r²SCAN gives Sr6CdZrB6O18 (space group R-3, no. 148) a density of 4.45 g/cm³, an energy above competing phases of 0 meV/atom and a cohesive energy of 6.30 eV/atom. r²SCAN with HSE06 band edges predicts that a Pd-on-La antisite defect in PdZnLa2O6 (space group P21/c, no. 14) has a transition level above valence band (+1/0) of 1.33 eV, a transition level below conduction band (+1/0) of 1.61 eV, a transition level above valence band (0/-1) of 1.75 eV and a transition level below conduction band (0/-1) of 1.19 eV. r²SCAN+rVV10 gives AgTa2S4 (space group P-3m1) a states at the Fermi level of 0.32 per eV per atom. r²SCAN shifted to the HSE06 gap gives GaMnMg2N4 (space group Pmn21, no. 31) a refractive index at long wavelengths of 2.51, an electronic permittivity of 6.32, a refractive index at 589 nm of 2.89, a birefringence at long wavelengths of 0.126, a birefringence at 589 nm of 0.282 and an onset of direct absorption at 1 per μm of 1.91 eV. HSE06 predicts that PdCoRuV (space group Pmmm, no. 47) has an energy of formation of 0.05 eV per atom. r²SCAN+rVV10 predicts that GdInPo2 (space group R-3m) has a sizes of spin moments (with spin-orbit coupling, Gd) of 7.04 μB. r²SCAN predicts that Ga2Co21B6 (space group Fm-3m, no. 225) has a volume of 9.7 Å³ per atom. r²SCAN predicts that Ta2TiB6 (space group P6/mmm, no. 191) has a colour CIELAB (L*) of 82, a colour CIELAB (a*) of -2, a colour CIELAB (b*) of 14 and a colour CIELAB (C*) of 14. r²SCAN predicts that the (0001) surface of Zr2Te (space group P63/mmc) has a surface energy of 1.09 J/m². r²SCAN+U+rVV10 gives C5H18N2O21Se6V3 (space group P1, no. 1) a net moment of 0.05 μB per atom. r²SCAN+rVV10 predicts that C12H19N3O2 (space group P-1) has an elastic constant (C11) of 22.7 GPa, an elastic constant (C12) of 5.1 GPa, an elastic constant (C13) of 6.3 GPa, an elastic constant (C22) of 27.5 GPa, an elastic constant (C23) of 9.4 GPa and an elastic constant (C33) of 26.8 GPa. r²SCAN gives the (100) surface plane of FeMn3 (space group Immm, no. 71) a work function of 3.82 eV. r²SCAN gives MnIr2 (space group Pnma) a states at the Fermi level of 0.72 per eV per atom. r²SCAN gives AuPtLa2 (space group R3m, no. 160) a lattice constant a of 4.272 Å, a lattice constant c of 21.87 Å, a density of 9.652 g/cm³ and a mean distance to the nearest neighbour of 3.014 Å. LAK predicts that skutterudite rhodium triarsenide has a bulk modulus of 107 GPa. Measurements on it find a bulk modulus of 130 GPa (skutterudite). DD-RSH-CAM gives the Sc self-interstitial in scandium tungstate (space group Pbcn, no. 60) a transition level above valence band (+3/+2) of 4.64 eV and a transition level below conduction band (+3/+2) of 3.62 eV. r²SCAN gives Pd3TiLa2As4 (space group P-4m2, no. 115) a site moments (La) of 0.05 μB and a site moments (Ti) of 0.89 μB. PET-OMat-S (machine-learned potential) predicts that PbCdSn2Se4 (space group C2/m) (+3% biaxial strain in the (010) plane, other dimensions held) has a lowest optical phonon at the zone centre (negative if imaginary) of -46.01 cm⁻¹. r²SCAN gives Mg2Ni3Ir (space group R-3m) a states at the Fermi level per eV per atom of its element (Ni 3d) of 0.95 and a states at the Fermi level per eV per atom of its element (Ir 5d) of 0.94. PBEsol gives AlPd9Zr2 (space group P4/mmm, no. 123) a density of states within about 0.4 eV of the Fermi level of 0.380 states/eV per atom. r²SCAN+SOC predicts that a Cd atom occupying an In lattice site in In3Fe2Hf3 (space group P31m, no. 157) (1 in 9) has a density of states within about 0.4 eV of the Fermi level of 0.710 states/eV per atom. r²SCAN gives Cu4La3P4O2 (space group I4/mmm, no. 139) an elastic constant (C11) of 192 GPa, an elastic constant (C12) of 46.4 GPa, an elastic constant (C13) of 67.4 GPa, an elastic constant (C33) of 128 GPa, an elastic constant (C44) of 45.9 GPa and an elastic constant (C66) of 53.8 GPa. r²SCAN gives Ga3Th4La3 (space group P63mc, no. 186) a net moment of 0.00 μB per atom. r²SCAN+U+rVV10 gives CoCl2·H2O (space group Pna21, no. 33) a nearest neighbours (O–H) of 0.97 Å, a nearest neighbours (Co–O) of 2.00 Å, a nearest neighbours (H–Cl) of 2.21 Å and a nearest neighbours (Co–Cl) of 2.43 Å. DD-RSH-CAM predicts that a Li atom occupying a Mg lattice site in AlMgLa3S7 (space group P63, no. 173) (remark: further charges may be stable) has a transition level above valence band (+1/-1) of 0.54 eV and a transition level below conduction band (+1/-1) of 3.21 eV. r²SCAN+rVV10 with HSE06 band edges gives monoclinic HfZrO4(102) [ferroelectric hafnia (210)] with a hexagonal WN(0001) overlayer (remark: this method failed a lab check: a barrier's change between two metals on one substrate) an electron barrier of 1.91 eV and a hole barrier of 3.81 eV. r²SCAN gives Zn10Ag2Sc (space group Fmmm, no. 69) an interband ε2 (0.5 eV) of 94, an interband ε2 (0.75 eV) of 67, an interband ε2 (1 eV) of 47, an interband ε2 (1.25 eV) of 29, an interband ε2 (1.5 eV) of 22 and an interband ε2 (2 eV) of 18. r²SCAN+rVV10 predicts that CeTl2Br2Cl4 (space group C2/m, no. 12) has an electrons per atom (filled shells, Br 4p) of 5.2, a band centre from the valence band top (filled shells, Br 4p) of -1.00 eV, an electrons per atom (filled shells, Cl 3p) of 5.3 and a band centre from the valence band top (filled shells, Cl 3p) of -1.62 eV. r²SCAN predicts that BeNa6S4 (space group P63mc, no. 186) (at 300 K) has a median free path (heat carriers) of 19 nm, a median speed (heat carriers) of 3.0 km/s and a median lifetime (heat carriers) of 5.6 ps. r²SCAN+rVV10 with HSE06 band edges gives the O self-interstitial in Ti3Pb2O8 (space group C2/m, no. 12) (remark: further charges may be stable) a transition level above valence band (0/-2) of 0.82 eV and a transition level below conduction band (0/-2) of 2.00 eV. r²SCAN gives Ca3Pd3Au (space group Cmcm) a resistivity times mean free path along worst axis of 25.4 ×10⁻¹⁶ Ω m². r²SCAN+U predicts that BaFe2(P2O7)2 (space group P-1) (at 300 K) has a lattice thermal conductivity (a) of 3.2 W/(m K), a lattice thermal conductivity (b) of 3.0 W/(m K) and a lattice thermal conductivity (c) of 3.1 W/(m K).